Simulation summary

Compound, Symmetry, Method, Result
Al1 Ga2 N2 P1, "Imm2, #44", r²SCAN, volume of the unit cell 164.6 Å³; number of formula units Z 2
Ga1 Se1, "C2/m, #12", r²SCAN+rVV10, unit cell volume 208.5 Å³; number of atoms in the cell 8
hexagonal WC, P-6m2, MACE-MPA-0 (machine-learned potential), unit cell volume 20.47 Å³; number of formula units Z 1
Ba1 In6 Pd1, "P4/mmm, #123", r²SCAN, unit-cell volume (Z = 1) 212.7 Å³; volume per atom 26.59 Å³